Simulation summary

At the r2SCAN level, alpha-Mg₃Bi₂ (space group P3̄m1) shows a cell volume of 138.9 Å³ and a number of formula units Z of 1.
According to r2SCAN, ordered Sr₀.₇₅Ca₀.₂₅S (space group Cmmm) has a cell volume of 424.8 Å³ and a number of atoms in the cell of 16.
According to r2SCAN, Y₂Ir₃AuGe₄ (space group P4̄m2) has a cell volume (Z = 1) of 182.4 Å³.
At the PET-OMat-S (machine-learned potential) level, PdNiSn (space group P2₁/m) shows a cell volume (6 atoms) of 95.95 Å³.
According to r2SCAN, RuOsB2 (space group P-6m2) has a cell volume of 40.76 Å³, a number of formula units Z of 1 and a volume per atom of 10.19 Å³.
At the PBEsol level, KLaZr2O6 (space group C2/m) shows a cell volume of 373.9 Å³, a number of formula units Z of 2 and a volume per atom of 18.70 Å³.
At the r2SCAN level, CsClO₄ (space group P4₂/nmc) shows a cell volume (Z = 2) of 241.1 Å³.
According to LAK, Tl3AsSe3 (space group R3m) has a cell volume (hexagonal axes, Z = 3) of 698.5 Å³ and a volume per atom of 33.26 Å³.
At the r2SCAN level, LaYPdGa (space group Amm2) shows a cell volume (Z = 2) of 201.2 Å³.
According to PBEsol, Fe₂AsBr (space group P6̄m2) has a cell volume (Z = 1) of 65.62 Å³.
According to r2SCAN, Au₂AgIn (space group I4/mmm) has a cell volume of 147.4 Å³ and a number of atoms in the cell of 8.
At the TPSS level, TiMoSi (space group P3m1) shows a cell volume (Z = 1) of 47.18 Å³.
At the r2SCAN0 level, MoGe₂ (space group P6₂22) shows a cell volume of 131.6 Å³, a number of atoms in the cell of 9 and a volume per atom of 14.62 Å³.
At the PBEsol level, MgCd (space group Pm-3m) shows a cell volume of 41.18 Å³ and a number of formula units Z of 1.
At the r2SCAN level, Ta₄CN (space group C2/m) shows a cell volume of 162.9 Å³ and a number of atoms in the cell of 12.
According to r2SCAN+U, Fe₅O(PO₄)₃ (space group P2₁/m) has a cell volume (Z = 2) of 515.3 Å³.
According to PBEsol, Sc3FeGa3Sn2 (space group P-62m) has a cell volume (Z = 1) of 167.7 Å³.
According to HSE06, Ga4Sn2TeS (space group I-4) has a cell volume of 441.3 Å³ and a number of formula units Z of 2.
At the PET-OMat-S (machine-learned potential) level, tetragonal PtS shows a cell volume of 76.06 Å³, a number of atoms in the cell of 4 and a volume per atom of 19.01 Å³.
At the r2SCAN level, La₅YGe₄ (space group Cc) shows a cell volume of 2389 Å³ and a number of atoms in the cell of 80.
At the MACE-MPA-0 (machine-learned potential) level, PtAu2Cu4 (space group Cmmm) shows a cell volume (14 atoms) of 206.7 Å³ and a volume per atom of 14.77 Å³.
According to LDA, NaCl-type HgTe has a cell volume of 213.7 Å³ and a number of formula units Z of 4.
At the r2SCAN level, Sc₂CoRh₅B₂ (space group P4/mbm) shows a cell volume (20 atoms) of 260.8 Å³.
According to r2SCAN, Cr3S4 (space group I41/amd) has a cell volume (Z = 4) of 500.1 Å³.
According to PET-OMat-S (machine-learned potential), Ti₄NbWAl₆ (space group C2/m) has a cell volume (24 atoms) of 387.2 Å³ and a volume per atom of 16.13 Å³.
At the PBEsol level, Ga₂AlP₃ (space group Cc) shows a cell volume of 485.2 Å³ and a number of atoms in the cell of 24.
According to r2SCAN+rVV10, KAg (space group R3̄m) has a cell volume (hexagonal axes) of 487.2 Å³, a number of atoms in the cell of 12 and a volume per atom of 40.60 Å³.
According to PBEsol+SOC, PbPo (space group F4̄3m) has a cell volume of 396.9 Å³ and a number of formula units Z of 4.
According to SevenNet-0 (machine-learned potential), Pb3Hg3STe5 (space group Pmmm) has a cell volume of 375.1 Å³ and a number of formula units Z of 1.
According to PET-OMAD-S (machine-learned potential), InAl3Sb2As2 (space group R3m) has a cell volume (hexagonal axes, 24 atoms) of 654.1 Å³.
At the r2SCAN level, PbSb₂S₄ (space group Pnma) shows a cell volume (28 atoms) of 698.6 Å³ and a volume per atom of 24.95 Å³.
At the r2SCAN+rVV10 level, CsAuS3 (space group C2/c) shows a cell volume of 562.8 Å³ and a number of formula units Z of 4.